First-principles data

GdNbO$_{4}$ in I4$_{1}$/a, tetragonal, (101) surface, outermost layer GdO, subsurface O, from the bulk band edges / r2SCAN / valence band maximum below the vacuum level 5.81 eV
alpha-Mg$_{2}$V$_{2}$O$_{7}$, (001) surface, outermost layer O (out of MgVO), subsurface half a plane of O, MgV (out of MgVO) and O, from the bulk band edges / r2SCAN / valence band maximum below the vacuum level 8.53 eV
SiH2S in Amm2, (010) surface / r2SCAN+rVV10 / valence band maximum below the vacuum level 6.24 eV
Au$_{3}$BS$_{3}$ in P$\bar{3}$m1, trigonal, (0001) surface / r2SCAN+rVV10 / valence band maximum below the vacuum level 5.61 eV
CdAlAsSe in R3m, rhombohedral, (11$\bar{2}$0) surface, 6.2 Å film / TASK / valence band maximum below the vacuum level 5.61 eV
CuFe$_{2}$InSe$_{4}$ in I$\bar{4}$2m, tetragonal, (112) surface, outermost layer 3 Se, subsurface Se, from the bulk band edges / HSE06 / valence band maximum below the vacuum level 6.32 eV
Sr$_{3}$Hf$_{2}$O$_{7}$ in Ccce, orthorhombic, (010) surface, outermost layer O, subsurface Sr, from the bulk band edges / HSE06 / valence band maximum below the vacuum level 4.99 eV
BaNbRhO$_{6}$ in P312, trigonal, (11$\bar{2}$0) surface, 7.9 Å film / PBEsol / valence band maximum below the vacuum level 5.74 eV
Cs$_{2}$P$_{3}$ in Fmmm, orthorhombic, (111) surface, outermost layer Cs, subsurface P, Cs and P, from the bulk band edges / HSE06 / valence band maximum below the vacuum level 2.69 eV
NbAsO$_{5}$ in P4/n, tetragonal, (100) surface, 13.2 Å film / HSE12+SOC / valence band maximum below the vacuum level 9.41 eV
Ba2LaAg5S6 in C2/m, (31-1) surface, ending in S over Ag, from the bulk band edges / HSE06 / valence band maximum below the vacuum level 5.18 eV
Rb2TeO2F4 in C2/m, (110) surface, 20.7 Å film / HSE06 / valence band maximum below the vacuum level 6.91 eV
6H-ZnSe, (21$\bar{3}$0) surface, outermost layer half a plane of ZnSe, subsurface ZnSe, from the bulk band edges / HSE06 / valence band maximum below the vacuum level 6.30 eV [measured: ZnSe (F-43m): surface ionisation energy = 6.7 eV (sum of band gap and electron affinity)]
CsSnF$_{2}$Br in Cm, monoclinic, (010) surface, 7.1 Å film / PBEsol / valence band maximum below the vacuum level 5.72 eV
BeCdZnTe$_{3}$ in P3m1, trigonal, (11$\bar{2}$0) surface, 8.5 Å film / HSE12 / valence band maximum below the vacuum level 5.98 eV
Ba$_{2}$Ag(PO$_{4}$)$_{2}$ in C2/m, monoclinic, (001) surface, outermost layer O, subsurface O and Ba, from the bulk band edges / r2SCAN / valence band maximum below the vacuum level 5.49 eV